DFT results

r²SCAN run on Ta2AuAl3 (No. 194) finished: CIELAB lightness L* = 78, CIELAB a* (+ red, − green) = -1, CIELAB b* = 2, CIELAB chroma C* = 2
r²SCAN run on Zr6RuAl2 (No. 189) finished: CIELAB lightness L* = 77, CIELAB a* (+ red, − green) = -1, CIELAB b* = -1, CIELAB chroma C* = 1
r²SCAN run on Ca3Ga4Al4 (Immm) finished: CIELAB lightness L* = 84, CIELAB a* (+ red, − green) = 1, CIELAB b* = -1, CIELAB chroma C* = 2
r²SCAN run on PdAg4Au5 (No. 123) finished: CIELAB lightness L* = 87, CIELAB a* (+ red, − green) = -2, CIELAB b* = 21, CIELAB chroma C* = 21
r²SCAN run on La2ZnP4 (No. 115) finished: CIELAB lightness L* = 63, CIELAB a* (+ red, − green) = 2, CIELAB b* = -5, CIELAB chroma C* = 5
r²SCAN run on SrAg2Sn2 (No. 12) finished: CIELAB lightness L* = 72, CIELAB a* (+ red, − green) = 0.00, CIELAB b* = -7, CIELAB chroma C* = 7
r²SCAN run on SrMg2Al2 (No. 139) finished: CIELAB lightness L* = 80, CIELAB a* (+ red, − green) = 8, CIELAB b* = 4, CIELAB chroma C* = 8
r²SCAN run on Y4IrSe2S (No. 74) finished: CIELAB lightness L* = 58, CIELAB a* (+ red, − green) = -7, CIELAB b* = -12, CIELAB chroma C* = 14
r²SCAN run on Ca2Ag4Zn5 (Fmmm) finished: CIELAB lightness L* = 86, CIELAB a* (+ red, − green) = -1, CIELAB b* = 3, CIELAB chroma C* = 3
r²SCAN run on CaMg6Ga (Amm2) finished: CIELAB lightness L* = 93, CIELAB a* (+ red, − green) = -1, CIELAB b* = 2, CIELAB chroma C* = 2
r²SCAN run on CrB-type nickel monoboride finished: CIELAB lightness L* = 77, CIELAB a* (+ red, − green) = -2, CIELAB b* = 1, CIELAB chroma C* = 2
r²SCAN run on Th4Si3S (I4/mmm) finished: CIELAB lightness L* = 72, CIELAB a* (+ red, − green) = 1, CIELAB b* = 0.00, CIELAB chroma C* = 2